Simulation summary

* GaAg<sub>2</sub>BO<sub>4</sub> (space group I-4): r2SCAN shifted to the HSE06 gap computed excess of the optical onset over the energy gap 0.52 eV, direct-transition absorption onset at α = 10 × 10⁴ cm⁻¹ 4.49 eV, linear absorption coefficient (direct transitions, 589 nm) 0.00 per μm, maximum theoretical PV efficiency for a 0.5-micrometer-thick absorber (direct absorption only) 8.8 %
* In6TeO12 (space group R-3), Sb on Te's site: DD-RSH-CAM charge-state transition level (0/+) referenced to the VBM 1.17 eV, charge-state transition level (0/+) under the CBM 2.77 eV, charge-state transition level (-/0) referenced to the VBM 1.68 eV, charge-state transition level (-/0) under the CBM 2.26 eV
* CsInI4 (space group P21/c): r2SCAN+rVV10 electron effective mass m* 0.84 m0
* zinc-blende gallium(III) phosphide, interstitial germanium (Ge<sub>i</sub>) diffusion, q = +2: RPA+ on r2SCAN's orbitals 3D migration barrier 1.19 eV
* CaPt<sub>2</sub>AlGe (calcium platinum aluminum germanide) (space group P4/nmm): r2SCAN meta-GGA average net Bader charge per Ca atom 1.45 e, average net Bader charge per Pt atom -1.81 e, average net Bader charge per Al atom 1.92 e, average net Bader charge per Ge atom 0.25 e
* ilmenite-type zinc metagermanate (space group R-3): DFT (PBEsol) lowest zone-centre optic mode frequency (negative when imaginary) 125.8 1/cm, mean clamped-ion dielectric constant 4.466, n<sub>avg</sub> (long-wavelength limit, mean over directions) 2.113, birefringence Δn (n<sub>e</sub> − n<sub>o</sub>) -0.047
* intermetallic Ca<sub>2</sub>Pd<sub>2</sub>Zn (space group Immm): r2SCAN meta-GGA NN Pd–Zn separation 2.58 Å, NN Ca–Pd separation 3.01 Å
* Ca<sub>3</sub>Au<sub>7</sub>Si<sub>2</sub> (calcium gold silicide) (space group P2/m): r2SCAN meta-GGA worst-axis resistivity scaling figure of merit ρ<sub>0</sub> × λ 28.0 ×10⁻¹⁶ Ω m²
* MnGaGe (manganese gallium germanide) (space group P4/nmm): r2SCAN meta-GGA electronic density of states near the Fermi level (within about 0.4 eV) 0.455 states/eV per atom, spin polarisation near the Fermi level -21.38 %, maximum spin magnetic moment on a single atom 3.370 Bohr magnetons [experiment: ordered moment 1.66 μB (Cu2Sb type, for Mn, M(I) site)]
* intermetallic Ta<sub>7</sub>Cr (space group Cmmm): SevenNet-0 (machine-learned potential) lowest zone-centre optic mode frequency (negative when imaginary) 49.77 1/cm
* KMnVCl6 (space group P312): r2SCAN+U+rVV10 magnetic moment at the Mn site 4.49 Bohr magnetons, magnetic moment at the V site 1.77 Bohr magnetons
* Ba2BiScTi2O9 (space group Cmmm): r2SCAN meta-GGA average Bader volume per Ba atom 20.7 Å³, average Bader volume per Bi atom 18.4 Å³, average Bader volume per Sc atom 7.7 Å³, average Bader volume per Ti atom 6.8 Å³, average Bader volume per O atom 12.4 Å³
* ZrMoGe<sub>4</sub> (zirconium molybdenum germanide) (space group P4/mmm): linear response in r2SCAN e-ph coupling parameter λ from the r²SCAN meta-GGA 0.55
* intermetallic Hf<sub>2</sub>TiNi<sub>2</sub> (space group P4/mbm): r2SCAN meta-GGA Hf 5d PDOS per atom integrated over occupied states 3.2, Hf 5d-band center vs. E<sub>F</sub> (occupied states) -2.28 eV, Ti 3d PDOS per atom integrated over occupied states 2.8, Ti 3d-band center vs. E<sub>F</sub> (occupied states) -1.29 eV, Ni 3d PDOS per atom integrated over occupied states 8.8, Ni 3d-band center vs. E<sub>F</sub> (occupied states) -2.45 eV
* C (carbon) (space group Fd-3m), aluminum at a substitutional site neighboring tin at a substitutional site: HSE06 hybrid DFT (remark: shallow levels aren't counted) highest thermodynamically stable charge state 1 e, lower limit of the stable charge-state range -1 e
* RbHf<sub>2</sub>Br<sub>9</sub> (rubidium hafnium bromide) (space group P2/c): r2SCAN+rVV10 specific isochoric heat capacity c<sub>v</sub> at T = 298 K 0.250 J g⁻¹ K⁻¹